DFT results

[optB88-vdW] CaCs2Mn2Te4 in C2/m, no. 12: magnetic moment per atom = 0.00 μB per atom
[r2SCAN+rVV10] Ge2O6W in Cmmm, no. 65: magnetic moment per atom = 0.00 μB per atom